Y3NbO7 (Imma)
functional: r2SCAN
volume of the conventional unit cell (44 atoms): 590.5 Å³

rhombohedral BaBiO3
functional: HSE06
volume of the conventional unit cell (hexagonal axes, 30 atoms): 493.2 Å³

RuIn3 (P42/mnm)
functional: PBE+D3
volume of the conventional unit cell (Z = 4): 358.1 Å³
volume per atom: 22.38 Å³

InSe (R3m)
functional: PBE+D3(BJ)
volume of the conventional unit cell (hexagonal axes): 348.3 Å³
number of atoms in the cell: 12

Cs2UO2I4 (C2/m)
functional: BEEF-vdW
volume of the conventional unit cell: 779.9 Å³
number of formula units Z: 2

Co2BC3 (Fmmm)
functional: PBEsol
volume of the conventional unit cell (Z = 8): 365.6 Å³

IrV3O8 (Imm2)
functional: r2SCAN
volume of the conventional unit cell: 241.7 Å³
number of formula units Z: 2

CsHgSnS3 (C2/m)
functional: r2SCAN+rVV10
volume of the conventional unit cell (24 atoms): 737.8 Å³

LiNi2O4 (Imma)
functional: r2SCAN+U
volume of the conventional unit cell: 258.4 Å³
number of atoms in the cell: 28

Zr3NbBe3Si3 (Amm2)
functional: r2SCAN
volume of the conventional unit cell (Z = 2): 299.4 Å³

Rb2LiAlH6 (Fm-3m)
functional: r2SCAN
volume of the conventional unit cell: 525.3 Å³
number of formula units Z: 4

AlCrV2O8 (P-1)
functional: r2SCAN+U
volume of the conventional unit cell (Z = 2): 262.8 Å³

BeO (Pm-3n)
functional: r2SCANh
volume of the conventional unit cell (12 atoms): 99.77 Å³

Zr6InBi (Amm2)
functional: r2SCAN
volume of the conventional unit cell (Z = 2): 364.8 Å³

SbAsN2O2 (P1)
functional: vdW-DF2
volume of the conventional unit cell: 112.0 Å³
number of atoms in the cell: 6
volume per atom: 18.67 Å³

Sr2NH (Fd-3m)
functional: MS2
volume of the conventional unit cell (64 atoms): 1259 Å³
volume per atom: 19.67 Å³

NiAs-type NbS
functional: SevenNet-0 (machine-learned potential)
volume of the conventional unit cell: 63.45 Å³
number of atoms in the cell: 4

Ag3BiO4 (Amm2)
functional: MACE-MPA-0 (machine-learned potential)
volume of the conventional unit cell (16 atoms): 260.1 Å³

Hf2AlN (R-3m)
functional: r2SCAN
volume of the conventional unit cell (hexagonal axes, 12 atoms): 188.4 Å³
volume per atom: 15.70 Å³

ZrSc2RhCu2Al3 (Amm2)
functional: r2SCAN
volume of the conventional unit cell: 302.6 Å³
number of formula units Z: 2

cuprite (Cu2O)
functional: rigid-ion Morse (force field)
volume of the conventional unit cell: 77.88 Å³
number of formula units Z: 2

Ca2SnO4 (Pbam)
functional: r2SCAN+rVV10
volume of the conventional unit cell: 180.5 Å³
number of atoms in the cell: 14
volume per atom: 12.89 Å³

ZrSnSiGeO8 (Pmmm)
functional: r2SCAN
volume of the conventional unit cell (Z = 1): 128.2 Å³

TiSi3 (Pmma)
functional: r2SCAN
volume of the conventional unit cell: 1246 Å³
number of atoms in the cell: 80